Simulation summary

| Crystal | Symmetry | Case | Theory | Remark | Formation energy ΔE_f with the Fermi level at the center of the bandgap [eV] |
|---|---|---|---|---|---|
| HgCd2Se3 | Cc | La on Hg's site, in the growth that favours it most | r²SCAN+rVV10 with HSE06 band edges | - | 1.03 |
| AgIn5S8 | No. 216 | S monovacancy (V(S)), site 16e at 0.87 0.87 0.87, in the growth that favours it most | r²SCAN with HSE06 band edges | further charges may be stable | -0.42 |
| LiO2Sc | No. 141 | H interstitial defect (H(i)), in the growth that favours it most | r²SCAN with HSE06 band edges | - | 1.18 |
| GaAlO3 | R32 | interstitial Al, in the growth that favours it most | r²SCAN with HSE06 band edges | - | 2.49 |
| CaAl2SiO6 | Cc | Li on Ca's site, in the growth that favours it most | r²SCAN with HSE06 band edges | further charges may be stable | 0.13 |
| AgGeSbO5 | C2/c | As on Ge's site, in the growth that favours it most | r²SCAN with HSE06 band edges | further charges may be stable | -0.31 |
| Hf3O8Zr | No. 1 | Hf-on-Zr antisite (Hf(Zr)), in the growth that favours it most | r²SCAN with HSE06 band edges | further charges may be stable; Its formation energy is below zero at every Fermi level, so either the crystal takes up this defect in bulk, or a competing phase that would limit it isn't listed | -0.17 |
| Li8N2Te | No. 109 | Si atom occupying a N lattice site (Si(N)), in the growth that favours it most | r²SCAN with HSE06 band edges | further charges may be stable | 3.86 |
| GeMg2O4 | No. 74 | Li atom occupying a Mg lattice site (Li(Mg)), site 4e at 0 0.25 0.64, in the growth that favours it most | r²SCAN with HSE06 band edges | further charges may be stable | 0.76 |
| Al10B12Ba8O41 | No. 2 | Be atom occupying a B lattice site (Be(B)), site 2i at 0.32 0.15 0.09, in the growth that favours it most | r²SCAN with HSE06 band edges | further charges may be stable | 0.56 |
| BiBrCdS2 | No. 12 | S-on-Br antisite (S(Br)), in the growth that favours it most | r²SCAN with HSE06 band edges | - | 0.74 |
| Ag2In2Se3Te | No. 5 | Se monovacancy (V(Se)), site 2b at 0 0.76 0.5, in the growth that favours it most | r²SCAN+rVV10 with HSE06 band edges | further charges may be stable | 1.33 |
| Zn2Ge2AsP3 | C2 | interstitial H, in the growth that favours it most | r²SCAN with HSE06 band edges | - | 1.84 |
| Sr2NbN3 | C2/c | Sr vacancy, site 8f at 0.24 0.2 0.86, in the growth that favours it most | r²SCAN with HSE06 band edges | further charges may be stable | 2.65 |
| MgO8Zn7 | No. 8 | interstitial Mg (Mg(i)), in the growth that favours it most | r²SCAN with HSE06 band edges | further charges may be stable | 1.10 |
| CaF2Na2O7Si2Zr | No. 14 | F monovacancy (V(F)), site 4e at 0.13 0.61 0.52, in the growth that favours it most | r²SCAN with HSE06 band edges | further charges may be stable | -0.30 |